First-principles data

| compound | symmetry | method | result |
|---|---|---|---|
| hexagonal Bi₂Zr₆P | P-62m, no. 189 | r²SCAN | energy above the ground-state hull 0.0 meV atom⁻¹; atomization energy per atom 5.38 eV/atom; electronic DOS g(EF) 0.71 per eV per atom; bare linear specific-heat coefficient γb 15.12 mJ/(mol K²); crystallographic density Dx 8.31 g/cm^3; SOC-corrected formation energy -0.681 eV/atom |
| tetragonal ZnRu₂Hf | P4/mmm, no. 123 | r²SCAN | energy above the ground-state hull 96 meV atom⁻¹; atomization energy per atom 5.50 eV/atom; electronic DOS g(EF) 0.77 per eV per atom; bare linear specific-heat coefficient γb 7.28 mJ/(mol K²); crystallographic density Dx 12.29 g/cm^3; SOC-corrected formation energy -0.398 eV/atom |
| rhombohedral GaFe₄Ge₃ | R3, no. 146 | r²SCAN | energy above the ground-state hull 143 meV atom⁻¹; atomization energy per atom 4.08 eV/atom; electronic DOS g(EF) 0.45 per eV per atom; bare linear specific-heat coefficient γb 8.56 mJ/(mol K²); crystallographic density Dx 8.15 g/cm^3 |
| tetragonal CuZr₄Hf | P4/mmm, no. 123 | r²SCAN | energy above the ground-state hull 61 meV atom⁻¹; atomization energy per atom 5.52 eV/atom; electronic DOS g(EF) 1.12 per eV per atom; bare linear specific-heat coefficient γb 15.90 mJ/(mol K²); crystallographic density Dx 7.95 g/cm^3; SOC-corrected formation energy -0.020 eV/atom |